Simulation summary

Calculations on LaYIn6 in P4/mmm with DFT-r2SCAN yield an energy above hull of 3 meV/atom, a cohesive energy of 3.37 eV/atom, a states at Fermi level of 0.51 per eV per atom, an unenhanced Sommerfeld coefficient of 9.60 mJ/(mol K²) and a density of 7.37 g/cm³.

Calculations on Rb₃Pb₄F₁₂ in Im-3 with DFT-r2SCAN yield an energy above hull of 61 meV/atom, a cohesive energy of 3.86 eV/atom, a states at Fermi level of 0.16 per eV per atom, an unenhanced Sommerfeld coefficient of 7.2 mJ/(mol K²), a density of 5.34 g/cm³ and a formation energy with spin-orbit coupling of -2.518 eV/atom.

Calculations on Y₃Ga₂Al in Pnma with DFT-r2SCAN yield an energy above hull of 55 meV/atom, a cohesive energy of 4.22 eV/atom, a states at Fermi level of 0.55 per eV per atom, an unenhanced Sommerfeld coefficient of 7.80 mJ/(mol K²) and a density of 4.94 g/cm³.

With DFT-r2SCAN, we obtain for BaMg₄Sn₃ in P4/mmm an energy above hull of 0.0 meV/atom, a cohesive energy of 2.80 eV/atom, a states at Fermi level of 0.10 per eV per atom, an unenhanced Sommerfeld coefficient of 1.84 mJ/(mol K²), a density of 4.37 g/cm³ and a formation energy with spin-orbit coupling of -0.466 eV/atom.

Calculations on NaCa₃PtO₆ in R-3c with DFT-r2SCAN yield an energy above hull of 0.0 meV/atom, a cohesive energy of 4.98 eV/atom, a states at Fermi level of 0.29 per eV per atom, an unenhanced Sommerfeld coefficient of 7.6 mJ/(mol K²), a density of 5.27 g/cm³ and a formation energy with spin-orbit coupling of -2.268 eV/atom.

Calculations on Ca3In2Ga4 in C2/m with DFT-r2SCAN yield an energy above hull of 69 meV/atom, a cohesive energy of 3.02 eV/atom, a states at Fermi level of 0.37 per eV per atom, an unenhanced Sommerfeld coefficient of 7.92 mJ/(mol K²) and a density of 4.87 g/cm³.

Calculations on MgIn₂Al in I-4m2 with DFT-r2SCAN yield an energy above hull of 111 meV/atom, a cohesive energy of 2.49 eV/atom, a states at Fermi level of 0.38 per eV per atom, an unenhanced Sommerfeld coefficient of 3.60 mJ/(mol K²) and a density of 5.32 g/cm³.

With DFT-r2SCAN, we obtain for Y₄IrAg₃ in R-3m an energy above hull of 0.0 meV/atom, a cohesive energy of 4.52 eV/atom, a states at Fermi level of 0.69 per eV per atom, an unenhanced Sommerfeld coefficient of 12.96 mJ/(mol K²), a density of 7.96 g/cm³ and a formation energy with spin-orbit coupling of -0.490 eV/atom.